Simulation summary

| Crystal | Space group | System | Method | Result | measured |
|---|---|---|---|---|---|
| K₂NaH₂F | Cmcm | - | DFT-r2SCAN | electron effective mass 0.94 m0 | - |
| cobaltomenite (CoSeO₃·2H₂O) | - | - | r2SCAN+U | shear modulus 25.3 GPa; Young's modulus 65.2 GPa; Poisson coefficient 0.29; ρ 3.44 g cm⁻³; bulk modulus 49.4 GPa; AU 0.83 | density 3.37 g/cm³ (cobaltomenite, measured specific gravity) |
| PbCd₂CoF₈ | P2/m | - | r2SCAN+U shifted to the HSE06 gap | RI (long-wavelength limit) 1.68; electronic contribution to the dielectric constant 2.84; real part of the complex refractive index at 589 nm 1.71; zero-frequency electronic birefringence Δn(0) 0.012; birefringence at 589 nm 0.013; Abbe number (νd) 43 | - |
| Ni₅Si | C2/m | - | DFT-r2SCAN | C46 -2.9 GPa | - |
| Co₀.₇₆₂Ni₀.₂₃₈Si₂ | Fm-3m | randomly mixed alloy | DFT-r2SCAN | average nearest-neighbor distance d(Ni–Si) 2.33 Å; average nearest-neighbor distance d(Co–Si) 2.30 Å | - |
| Ni3Ti-type ZrPd₃ | - | - | DFT-r2SCAN | near-Fermi-level density of states (DOS, window half-width ≈ 0.4 eV) 0.187 states/eV per atom | - |
| alpha-ZnP2O6 | C2/c | interstitial O | DD-RSH-CAM | (+/2+) thermodynamic transition level above the valence band edge 1.46 eV; (+/2+) thermodynamic transition level below the conduction band edge 8.31 eV; (0/+) thermodynamic transition level above the valence band edge 3.94 eV; (0/+) thermodynamic transition level below the conduction band edge 5.84 eV; (2−/0) thermodynamic transition level above the valence band edge 5.14 eV; (2−/0) thermodynamic transition level below the conduction band edge 4.63 eV | - |
| Ti₂InS | R3m | - | DFT-r2SCAN | reflectivity for light of wavelength 450 nm 51 %; reflectivity for light of wavelength 550 nm 54 %; reflectivity for light of wavelength 633 nm 53 %; reflectivity for light of wavelength 650 nm 53 % | - |
| NaCaCrCl₆ | P-31c | - | r2SCAN+U+rVV10 shifted to the HSE06 gap | refractive index at 589 nm (E ⊥ c) 1.81; nc(589 nm) 1.79 | - |
| InGa3P2Sb2 | Cmm2 | +1.5% uniaxial strain along [100] | DFT-r2SCAN | E(ε) − E(0) 1.624 meV per atom; longitudinal stress in uniaxial tension (+) or compression (−) 1.393 GPa | - |
| Ba₃In₂Ge₂ | C2/m | - | DFT-HSE06 | calculated band-gap energy 0.00 eV | - |
| Nb₃Ru | Cmcm | - | DFT-r2SCAN | reflectivity for light of wavelength 450 nm 62 %; reflectivity for light of wavelength 550 nm 67 %; reflectivity for light of wavelength 633 nm 68 %; reflectivity for light of wavelength 650 nm 69 % | - |
| BaCaHg₂Bi₄ | Imma | - | DFT-PBEsol | ΔEf -0.49 eV per atom | - |
| C₁₇H₁₃BrN₄O₂S | P-1 | - | r2SCAN + spin-orbit coupling | spin splitting of the valence band 0.00 meV; α (VB spin splitting) 0.00 eV Å; conduction-band spin splitting 0.00 meV; spin-splitting coefficient αCB 0.00 eV Å | - |
| CaSO4 | P6222 | - | DFT-r2SCAN | ordinary refractive index 1.507; n (E ∥ c) 1.574 | refractive index 1.501 (γ (soluble anhydrite), at 589 nm, in the basal plane), refractive index 1.548 (at 589 nm, along c, uniaxial form) |
| Sc2ZrNi3 | Cmmm | - | DFT-r2SCAN | C11 188 GPa; C12 97.6 GPa; C13 94.9 GPa; C22 165 GPa; C23 86.6 GPa; C33 185 GPa | - |